First-principles data

With PBEsol, we obtain for AuGaTeSe in #24 (remark: doubtful: the cell and its end members may not have kept one structure) an AuGaTe2–AuGaSe2 mixing energy (I-42d endmembers as reference) of 16.20 meV per atom.